Compound; Symmetry; Method; Result; experiment
CsUMoO6; Imma; r2SCAN+U; "energy above hull 77 meV/atom; density 6.04 g/cm³"; -
Sr3ZnTa2O9; P-3m1; r2SCAN meta-GGA; "energy above hull 0.0 meV/atom; cohesive energy 6.32 eV/atom; density 7.13 g/cm³; formation energy with spin-orbit coupling -3.095 eV/atom"; -
AgTiO3; P-1; r2SCAN meta-GGA; "energy above hull 61 meV/atom; cohesive energy 5.21 eV/atom; density 5.47 g/cm³"; -
CsEu(SeO4)2; R-3; r2SCAN meta-GGA; "energy above hull 0.0 meV/atom; cohesive energy 4.10 eV/atom; density 4.24 g/cm³"; -
Tl4TeBr2; I-42d; r2SCAN+rVV10; "energy above hull 27 meV/atom; cohesive energy 2.80 eV/atom; density 7.77 g/cm³; formation energy with spin-orbit coupling -0.593 eV/atom"; -
N2O4; P-1; r2SCAN+rVV10; "energy above hull 13 meV/atom; cohesive energy 3.72 eV/atom; density 2.06 g/cm³"; N2O4 (solid, Im-3): density 1.979 g/cm³ (78 K)
W2O3(PO4)2; Pnnm; r2SCAN meta-GGA; "energy above hull 14 meV/atom; cohesive energy 5.90 eV/atom; density 5.30 g/cm³; formation energy with spin-orbit coupling -2.289 eV/atom"; -
BaSrCaWO6; F-43m; r2SCAN meta-GGA; "energy above hull 38 meV/atom; cohesive energy 6.12 eV/atom; density 6.25 g/cm³; formation energy with spin-orbit coupling -3.022 eV/atom"; -
Mg(ClO2)2·6H2O; P4_2/nmc; r2SCAN+rVV10; "energy above hull 91 meV/atom; cohesive energy 3.43 eV/atom; density 1.68 g/cm³"; Mg(ClO2)2(H2O)6 (phase not stated): density 1.619 g/cm³
SrSn2F6; C2/c; r2SCAN meta-GGA; "energy above hull 18 meV/atom; cohesive energy 4.52 eV/atom; density 4.85 g/cm³; formation energy with spin-orbit coupling -3.008 eV/atom"; -
Na2Au2ThTe4; C2/m; r2SCAN+rVV10; "energy above hull 58 meV/atom; cohesive energy 3.78 eV/atom; density 7.63 g/cm³; formation energy with spin-orbit coupling -0.853 eV/atom"; -
Rb2GeSi3O9; P6_3/m; r2SCAN meta-GGA; "energy above hull 0.0 meV/atom; cohesive energy 5.65 eV/atom; density 3.98 g/cm³"; -
CsPuCl6; P-31c; r2SCAN+rVV10; "energy above hull 64 meV/atom; cohesive energy 3.50 eV/atom; density 3.67 g/cm³; formation energy with spin-orbit coupling -1.995 eV/atom"; -
4H-SnS2; P6_3mc; r2SCAN+rVV10; "energy above hull 0.0 meV/atom; cohesive energy 3.73 eV/atom; density 4.38 g/cm³; formation energy with spin-orbit coupling -0.516 eV/atom"; "SnS2 (P-3m1): cohesive energy 3.49 eV per atom (heats of formation), formation enthalpy -153.6 kJ/mol, or -0.5307 eV/atom (298 K); SnS2 (hexagonal, P-3m1): density 4.5 g/cm³"
AgInF4; Cmmm; r2SCAN meta-GGA; "energy above hull 60 meV/atom; cohesive energy 3.68 eV/atom; density 5.14 g/cm³"; -
K2VCl6; Immm; r2SCAN+U+rVV10; "energy above hull 0.0 meV/atom; density 2.55 g/cm³"; -
C14H14Br4Hg2S2; C2/c; r2SCAN+rVV10; "energy above hull 111 meV/atom; cohesive energy 4.39 eV/atom; density 3.36 g/cm³; formation energy with spin-orbit coupling -0.104 eV/atom"; -
Ba3CdPu2O9; P321; r2SCAN+U; "energy above hull 0.0 meV/atom; density 7.88 g/cm³"; -
MnCr3O8; Cmc21; r2SCAN+U; "energy above hull 121 meV/atom; density 4.51 g/cm³"; -
CsAlThS4; P21/m; r2SCAN+rVV10; "energy above hull 40 meV/atom; cohesive energy 5.16 eV/atom; density 4.44 g/cm³; formation energy with spin-orbit coupling -1.850 eV/atom"; -
KSrSnCl5; C2/c; r2SCAN+rVV10; "energy above hull 100 meV/atom; cohesive energy 3.66 eV/atom; density 2.69 g/cm³; formation energy with spin-orbit coupling -2.046 eV/atom"; -
K2TlNiF6; R-3; r2SCAN+U; "energy above hull 83 meV/atom; density 4.75 g/cm³; formation energy with spin-orbit coupling -2.472 eV/atom"; -
Ba2Cu2Te4O11Br2; P-1; r2SCAN+U; "energy above hull 0.0 meV/atom; density 5.53 g/cm³; formation energy with spin-orbit coupling -1.585 eV/atom"; -
Rb2LiBaBr5; Cmc21; r2SCAN+rVV10; "energy above hull 40 meV/atom; cohesive energy 3.52 eV/atom; density 3.79 g/cm³"; -
CoSe; P-3m1; r2SCAN+rVV10; "energy above hull 100 meV/atom; cohesive energy 4.05 eV/atom; density 5.53 g/cm³"; "CoSe (P63/mmc): cohesive energy 721 kJ/mol (heats of formation); CoSe (phase not stated): density 7.65 g/cm³ (hexagonal)"
Ga3I2Br; Cmcm; r2SCAN+rVV10; "energy above hull 40 meV/atom; cohesive energy 2.67 eV/atom; density 4.80 g/cm³; formation energy with spin-orbit coupling -0.412 eV/atom"; -
SrRuO3; C2/m; r2SCAN meta-GGA; "energy above hull 131 meV/atom; cohesive energy 5.24 eV/atom; density 6.13 g/cm³"; SrRuO3 (orthorhombic perovskite, Pnma): density 6518 kg/m³
Cs4CeF7; C2/m; r2SCAN+U; "energy above hull 63 meV/atom; density 4.12 g/cm³"; -
half-Heusler TiPdSn; -; r2SCAN meta-GGA; "energy above hull 0.0 meV/atom; cohesive energy 4.65 eV/atom; density 7.72 g/cm³; formation energy with spin-orbit coupling -0.634 eV/atom"; -
NaTl3Np2S6; C2/m; r2SCAN+rVV10; "energy above hull 41 meV/atom; cohesive energy 4.32 eV/atom; density 6.91 g/cm³; formation energy with spin-orbit coupling -1.232 eV/atom"; -
C22H14N8O14; P-1; r2SCAN+rVV10; "energy above hull 533 meV/atom; cohesive energy 4.98 eV/atom; density 1.82 g/cm³"; -
Y3Re2O10; C2/m; r2SCAN meta-GGA; "energy above hull 48 meV/atom; cohesive energy 6.53 eV/atom; density 7.39 g/cm³; formation energy with spin-orbit coupling -2.798 eV/atom"; -